Simulation summary

We ran DFT-r2SCAN on rhombohedral Si4TeO11 (R-3c) (temperature: 300) and found that its isotopically pure average lattice thermal conductivity at room temperature (r2SCAN, BTE) is 2.00 W m-1 K-1, its τ_4ph⁻¹/τ_tot⁻¹ for heat-carrying modes (r2SCAN-BTE, T = 300 K) is 27.5 % and its r2SCAN BTE mean free path Λ_50 at 50% thermal conductivity accumulation at room temperature is 4.6 nm.